* Au$_{5}$In (P-62m): r²SCAN+SOC cell volume 107.3 Å³, number of atoms in the cell 6, volume per atom 17.88 Å³
* Co$_{2}$Ni$_{3}$Cu (P4/mmm): EAM (force field) volume of the unit cell 66.80 Å³, number of formula units Z 1
* Ba2BiTe (Cmcm): r²SCAN+rVV10 cell volume (16 atoms) 683.8 Å³, volume per atom 42.74 Å³
* MgHg$_{4}$S$_{4}$Se (Imm2): MACE-MPA-0 (machine-learned potential) volume of the unit cell 541.0 Å³, number of formula units Z 2, volume per atom 27.05 Å³
* ZrSnF6 (R-3): r2SCAN conventional cell volume (hexagonal axes, Z = 3) 489.4 Å³
* NaAg3Fe2O6 (C2/m): r²SCAN+U cell volume 301.4 Å³, number of atoms in the cell 24, volume per atom 12.56 Å³
* Ag$_{3}$TaSe$_{2}$Te$_{2}$ (Cmm2): r2SCAN unit cell volume 506.6 Å³, number of formula units Z 2
* Sc$_{2}$Hf$_{2}$N$_{3}$ (C2/m): r²SCAN+rVV10 unit cell volume (Z = 2) 183.8 Å³, volume per atom 13.13 Å³
* Tb3ScS6 (C2/m): r2SCAN unit cell volume (20 atoms) 442.6 Å³
* Mn2Hf3S8 (C2/m): r2SCAN cell volume V 557.7 Å³, number of formula units Z 2
* Cr$_{4}$NiGaS$_{8}$ (F-43m): PET-OMat-S (machine-learned potential) unit cell volume (Z = 4) 970.7 Å³
* CaMg$_{2}$As$_{2}$ (P-3m1): r2SCAN volume of the conventional unit cell 116.4 Å³, number of formula units Z 1, volume per atom 23.29 Å³
* alpha-elemental iron: PBEsol conventional cell volume (2 atoms) 22.01 Å³
* Cd₂Hg₂SeSTe₂ (Pmm2): PBE+D3(BJ) cell volume V (8 atoms) 250.6 Å³, volume per atom 31.32 Å³
* Ni$_{5}$Cu (P4/mmm): r2SCAN conventional cell volume 64.00 Å³, number of atoms in the cell 6
* TiPdSi (Pnma): TM conventional cell volume (12 atoms) 174.6 Å³
* Ti2AgAl5 (P2): EAM (force field) unit-cell volume 138.1 Å³, number of formula units Z 1
* Pb3Hg2Se2Te3 (R3m): PBEsol cell volume (hexagonal axes) 862.6 Å³, number of formula units Z 3, volume per atom 28.75 Å³
* Zr$_{5}$Zn$_{3}$ (P4/mmm): r2SCAN unit-cell volume 159.1 Å³, number of formula units Z 1
* TiPt$_{3}$ (Pmmn): PBEsol volume of the unit cell (Z = 2) 118.9 Å³
* IrCoSi$_{4}$ (P4/mmm): PBE unit cell volume (Z = 1) 85.01 Å³, volume per atom 14.17 Å³
* aluminium monoxycarbide (P-4m2): MACE-MPA-0 (machine-learned potential) cell volume 45.12 Å³, number of formula units Z 1
* Cu$_{4}$SnGeS$_{6}$ (Cm): PET-OMat-S (machine-learned potential) unit-cell volume 470.7 Å³, number of formula units Z 2
* CaSb$_{2}$O$_{4}$ (C2/m): r²SCAN+rVV10 cell volume 459.2 Å³, number of formula units Z 4
* Th2NiP (Amm2): r2SCAN unit cell volume (Z = 2) 176.5 Å³
* Hf$_{2}$CP (P-3m1): PBE volume of the conventional unit cell 61.10 Å³, number of atoms in the cell 4, volume per atom 15.27 Å³
* PtHfO$_{4}$ (Cmmm): r2SCAN cell volume V 141.0 Å³, number of formula units Z 2
* In(OH)3 (Cc): r2SCAN cell volume (28 atoms) 244.2 Å³, volume per atom 8.720 Å³
* Ag2NiO2 (C2/m): r2SCAN cell volume V 119.4 Å³, number of formula units Z 2
* SiSn (I-4m2): PBEsol conventional cell volume 84.05 Å³, number of formula units Z 2
* KIn$_{5}$S$_{8}$ (C2/m): r2SCAN unit cell volume (28 atoms) 670.9 Å³
* tellurium-I: LDA unit cell volume (3 atoms) 93.96 Å³, volume per atom 31.32 Å³